With r²SCAN + SOC, we obtain for mobile holes (h⁺) in monoclinic ErLiO$_2$ a highest power factor over relaxation time (300 K) of 52 ×10¹⁰ W/(m K² s), a highest power factor over relaxation time (600 K) of 67 ×10¹⁰ W/(m K² s) and a highest power factor over relaxation time (900 K) of 67 ×10¹⁰ W/(m K² s). With r²SCAN+rVV10, we obtain for monoclinic Cl$_6$InPrRb$_2$ (P2$_1$/c, monoclinic) a density of 3.18 g/cm³ and an energy above competing phases of 72 meV/atom.